Simulation summary

At the PBEsol level, Sc2Hf2N3 in #12 (remark: without LO-TO splitting) shows a highest optical phonon frequency at Γ of 558 cm⁻¹.
According to r2SCAN, AlB3N4 in #115 (P = 3 GPa) (remark: without LO-TO splitting) has a highest optical phonon frequency at Γ of 1193 cm⁻¹.